Calculated properties

DFT (r2SCAN) gives O5 Ti2 V1 (space group C2/c) a crystal density of 4.46 g/cc, a signed distance to the hull of all other phases (positive above) of 5 meV per atom and an energy of cohesion of 6.64 eV atom⁻¹.

DFT (r2SCAN) predicts that Ag1 In1 Sn1 Y1 (space group Pmmm) has an absorption cross section per unit volume of a small sphere in water from 400 to 700 nm of 15 μm²/μm³ and an absorption cross section per unit volume of a small sphere in water from 700 to 1350 nm of 4.3 μm²/μm³.

HSE06 + SOC predicts that Hg1 Mg1 P4 Sn2 (space group I-4) has a σa/τ (undoped, 900 K) of 0.0015 ×10¹⁸ per Ω m s and an undoped electrical conductivity over relaxation time along the c axis at 900 K of 0.0013 ×10¹⁸ per Ω m s.

DFT (r2SCAN) gives Ge4 La3 Mg7 (space group C2/m) an ε1 at 633 nm of 3.0 and an imaginary part of the dielectric function at 633 nm of 23.

vdW-DF-cx predicts that CdI2-type CoBr2 (remark: in its own antiferromagnetic order) has a total magnetic moment per atom of 0.0 Bohr magnetons per atom.

r2SCAN+rVV10 predicts that As4 Cd1 Ge2 Mg1 (space group I-4) has a nearest-neighbour bond length d(Ge–As) of 2.43 angstrom, a nearest-neighbour bond length d(Mg–As) of 2.60 angstrom and a nearest-neighbour bond length d(Cd–As) of 2.64 angstrom.

AM05 predicts that MgS (space group F-43m) has a computed largest spacing between adjacent energy levels near the Fermi level of 3.411 eV and a computed energy separation between the highest filled and lowest empty states of 3.411 eV.

DFT (r2SCAN) gives Fe1 Pd6 Pt3 (space group P21/m) a Fe 3d partial density of states at the Fermi level per eV per Fe atom of 0.48, a Pd 4d partial density of states at the Fermi level per eV per Pd atom of 0.84 and a Pt 5d partial density of states at the Fermi level per eV per Pt atom of 1.26.

DFT (r2SCAN) predicts that Rh2 Ti4 Zn3 (space group C2/m) has an average volume per atom of 15 Å³/atom.

r2SCAN+rVV10 gives Ac3 Br1 N3 (space group R-3) a Fermi-level DOS including spin-orbit effects of 0.32 per eV per atom.

hybrid DFT (HSE06) predicts that Cr1 O6 P2 (space group C2/c) has a high-frequency relative permittivity of 2.74, a refr. index of 1.66, a linear birefringence of 0.018, a reflectivity below the band gap of 0.061 and an electronic polarisability of 9.43 Å³ per formula unit.

r2SCAN+rVV10 gives the hexagonal Si3N4(10-10)/α-Al(110) interface, which rearranged (remark: this method missed its lab check) a bulk static dielectric constant of the film material along the film normal of 7.77 and an electronic contribution to the film material's bulk dielectric constant along the normal of 4.01.

HSE06 + SOC gives holes in Ag1 N1 O2 (space group Imm2) a maximum power factor divided by relaxation time at room temperature with a Seebeck coefficient magnitude of at least 100 μV/K of 16 ×10¹⁰ W/(m K² s).

r2SCAN with HSE06 band edges predicts that Ti on Tm's site in Tm2Ti2O7 (space group Fd-3m) (in the growth that favours it most) (remark: further charges may be stable) has a ΔHf (EF = E_VBM + Eg/2) of -0.15 eV.

DFT (r2SCAN) predicts that O3 Se1 Y3 (space group R-3) (remark: without LO-TO splitting) has an ω_max(Γ) of 500 cm^-1.

DFT (r2SCAN) predicts that O6 Si1 Sr1 Te1 (space group P312) (remark: signs depend on the cell's orientation) has a r22 of 1.38 pm/V and a r41 of 0.03 pm/V.